Simulation summary

Compound  Space group  System  Method  Remark  Result
CaAg₄In  F4̄3m, cubic  -  r2SCAN  -  wavelength (dip in reflectance) 400 nm; reflectance (dip in reflectance) 50 %
Sc₅As₄S  Immm, orthorhombic  -  r2SCAN  -  reflectance (450 nm) 39 %; reflectance (550 nm) 39 %; reflectance (633 nm) 37 %; reflectance (650 nm) 37 %
V₃Si₂  P4/mbm, tetragonal  -  r2SCAN  -  mean interband ε2 from 800 to 2500 nm 38
cadmium metatantalate (CdTa₂O₆)  Imm2, orthorhombic  -  PBEsol  -  bulk modulus 180 GPa
hexagonal diamond Sn  P63/mmc  -1.5% biaxial strain in the (0001) plane, other dimensions held  vdW-DF2  -  lowest optical phonon at the zone centre (negative if imaginary) 25.85 cm⁻¹
Hf₃ZrO  Pm3̄m, cubic  -  SCAN  -  volume 18.0 Å³/atom
alpha-dimagnesium silicate  -  -  r2SCAN0  -  electronic permittivity 2.61; lowest optical vibration at Γ 105 cm⁻¹; highest vibration at Γ, with the longitudinal shift 1111 cm⁻¹
LuSc₃O₆  R3̄, rhombohedral  -  HSE06+BSE  doubtful  binding energy of the lowest direct exciton 0.558 eV; energy of the lowest bright exciton 5.358 eV; refractive index at 589 nm with excitons 2.088